Calculated properties

| Formula | Space group | Theory | Remark | Result |
|---|---|---|---|---|
| 2H-gallium arsenide | - | PET-OMat-S (machine-learned potential) | - | conventional cell volume 95.25 Å³; number of formula units Z 2 |
| ordered Al$_{0.6}$Ga$_{0.4}$P | Imm2, #44 | r²SCAN | - | unit cell volume 407.9 Å³; number of atoms in the cell 20 |
| Co$_{3}$PdNi$_{2}$ | P4/mmm, #123 | EAM (force field) | - | unit cell volume 70.56 Å³; number of formula units Z 1; volume per atom 11.76 Å³ |
| FeSb$_{2}$S$_{4}$ | Pnma, #62 | GGA-PBEsol | doubtful | cell volume V 529.4 Å³; number of atoms in the cell 28 |
| HgZn$_{3}$SSe$_{3}$ | Cm, #8 | PET-MAD-S 1.6 (machine-learned potential) | - | unit cell volume 375.2 Å³; number of formula units Z 2 |
| B20 manganese monogermanide | - | GGA-PBEsol | - | unit cell volume 102.6 Å³; number of atoms in the cell 8 |
| WCu$_{7}$ | Fm-3m, #225 | PET-OMat-S (machine-learned potential) | - | unit cell volume (Z = 4) 404.2 Å³; volume per atom 12.63 Å³ |
| Mo2Ni | Fm-3m | GGA-PBE | - | volume of the conventional unit cell (Z = 4) 190.4 Å³ |